crystal & space group & functional & result \\
\hline
Ag & - & rSCAN & conventional cell volume (4 atoms) 68.95 Å³; volume per atom 17.24 Å³ \\
RhInNa$_{2}$F$_{8}$ & P$\bar{1}$, #2 & r2SCAN+rVV10 & conventional cell volume (Z = 1) 159.6 Å³; volume per atom 13.30 Å³ \\
AgAlSe2 & P-4m2 & vdW-DF3-opt1 & conventional cell volume 97.29 Å³; number of formula units Z 1; volume per atom 24.32 Å³ \\
AuMgCa & I4/mmm, #139 & PBEsol & conventional cell volume (Z = 4) 280.7 Å³ \\
Li2BeNb2O5 & R3m & r2SCAN & conventional cell volume (hexagonal axes) 272.1 Å³; number of atoms in the cell 30 \\
YGaTe2 & R-3m & HSE06+D3 & conventional cell volume (hexagonal axes, Z = 3) 349.6 Å³ \\
wurtzite BeTe & - & PBE+D3 & conventional cell volume 89.18 Å³; number of atoms in the cell 4 \\
Li$_{4}$SbS$_{2}$Br$_{3}$ & C2/m, #12 & r2SCAN+D4 & conventional cell volume (40 atoms) 833.6 Å³ \\
AgSrO$_{2}$ & Cmcm, #63 & r2SCAN & conventional cell volume 254.4 Å³; number of atoms in the cell 16 \\
PdOsLu & P3, #143 & r2SCAN & conventional cell volume (27 atoms) 492.2 Å³; volume per atom 18.23 Å³ \\
V3Mn4Al & Im-3m & r2SCAN & conventional cell volume 216.3 Å³; number of atoms in the cell 16 \\
HfSi$_{2}$N$_{4}$ & Pm, #6 & PBE & conventional cell volume (Z = 2) 173.4 Å³ \\
CuNiSr$_{2}$ & P6$_{3}$/mmc, #194 & PET-OMat-S (machine-learned potential) & conventional cell volume (Z = 2) 236.1 Å³; volume per atom 29.51 Å³ \\
CsTa3O8 & Cmcm & HSE06 & conventional cell volume (48 atoms) 791.5 Å³ \\
BiTe2 & C2/m & r2SCAN+rVV10 & conventional cell volume 840.2 Å³; number of atoms in the cell 24 \\
SnGa$_{2}$AuSr & Imm2, #44 & r2SCAN & conventional cell volume 231.3 Å³; number of formula units Z 2 \\
SnCuLa & P6$_{3}$/mmc, #194 & PET-OMat-S (machine-learned potential) & conventional cell volume (Z = 2) 150.3 Å³; volume per atom 25.06 Å³ \\
C54 TiGe2 & Fddd & optB88-vdW & conventional cell volume 404.3 Å³; number of atoms in the cell 24 \\
CdPbSTe & R3m, #160 & MACE-MPA-0 (machine-learned potential) & conventional cell volume (hexagonal axes) 671.1 Å³; number of atoms in the cell 24 \\
SnPbP$_{2}$ & R3m, #160 & PBE+D3(BJ) & conventional cell volume (hexagonal axes, 12 atoms) 366.0 Å³ \\
GaCuGeSiAsP$_{3}$ & P1, #1 & HSE06 & conventional cell volume (8 atoms) 156.9 Å³ \\
AlGa$_{2}$InAs$_{4}$ & Cm, #8 & PBE & conventional cell volume (16 atoms) 401.2 Å³; volume per atom 25.07 Å³ \\
LiNbO3-type TaLiO$_{3}$ & - & PBEsol & conventional cell volume (hexagonal axes, Z = 6) 315.8 Å³ \\
AlGaAs$_{2}$ & F$\bar{4}$3m, #216 & GFN1-xTB (tight binding) & conventional cell volume 1460 Å³; number of formula units Z 16 \\